Computed values

DFT-r2SCAN predicts that AlCu14Si (Amm2, no. 38) has an interband part of Im ε(ω) at a photon energy of 0.5 eV of 94, an interband part of Im ε(ω) at a photon energy of 0.75 eV of 42, an interband part of Im ε(ω) at a photon energy of 1 eV of 39, an interband part of Im ε(ω) at a photon energy of 1.25 eV of 33, an interband part of Im ε(ω) at a photon energy of 1.5 eV of 23 and an interband part of Im ε(ω) at a photon energy of 2 eV of 13.

DFT-r2SCAN gives In3RhMgLa (Pmma, no. 51) an interband part of Im ε(ω) at a photon energy of 0.5 eV of 29, an interband part of Im ε(ω) at a photon energy of 0.75 eV of 18, an interband part of Im ε(ω) at a photon energy of 1 eV of 17, an interband part of Im ε(ω) at a photon energy of 1.25 eV of 30, an interband part of Im ε(ω) at a photon energy of 1.5 eV of 34 and an interband part of Im ε(ω) at a photon energy of 2 eV of 29.

DFT-r2SCAN gives AgRh4Sc5 (P4/mmm, no. 123) an interband part of Im ε(ω) at a photon energy of 0.5 eV of 90, an interband part of Im ε(ω) at a photon energy of 0.75 eV of 53, an interband part of Im ε(ω) at a photon energy of 1 eV of 34, an interband part of Im ε(ω) at a photon energy of 1.25 eV of 24, an interband part of Im ε(ω) at a photon energy of 1.5 eV of 16 and an interband part of Im ε(ω) at a photon energy of 2 eV of 8.4.

DFT-r2SCAN predicts that ZnRh5Ca2P2 (P4/mbm, no. 127) has an interband part of Im ε(ω) at a photon energy of 3 eV of 9.3 and an interband part of Im ε(ω) at a photon energy of 5 eV of 6.9.

DFT-r2SCAN gives Sn2Pt2Ca (P4/nmm, no. 129) an interband part of Im ε(ω) at a photon energy of 0.5 eV of 50, an interband part of Im ε(ω) at a photon energy of 0.75 eV of 60, an interband part of Im ε(ω) at a photon energy of 1 eV of 39, an interband part of Im ε(ω) at a photon energy of 1.25 eV of 25, an interband part of Im ε(ω) at a photon energy of 1.5 eV of 20 and an interband part of Im ε(ω) at a photon energy of 2 eV of 12.

DFT-r2SCAN predicts that Fe2TiHf (Fm-3m, no. 225) has an interband part of Im ε(ω) at a photon energy of 0.5 eV of 25, an interband part of Im ε(ω) at a photon energy of 0.75 eV of 23, an interband part of Im ε(ω) at a photon energy of 1 eV of 20, an interband part of Im ε(ω) at a photon energy of 1.25 eV of 19, an interband part of Im ε(ω) at a photon energy of 1.5 eV of 22 and an interband part of Im ε(ω) at a photon energy of 2 eV of 32.

DFT-r2SCAN gives InZnPd (Cmcm, no. 63) an interband part of Im ε(ω) at a photon energy of 0.5 eV of 86, an interband part of Im ε(ω) at a photon energy of 0.75 eV of 47, an interband part of Im ε(ω) at a photon energy of 1 eV of 22, an interband part of Im ε(ω) at a photon energy of 1.25 eV of 14, an interband part of Im ε(ω) at a photon energy of 1.5 eV of 16 and an interband part of Im ε(ω) at a photon energy of 2 eV of 16.

DFT-r2SCAN gives AlNd3C (Pm-3m, no. 221) an interband part of Im ε(ω) at a photon energy of 3 eV of 12 and an interband part of Im ε(ω) at a photon energy of 5 eV of 4.9.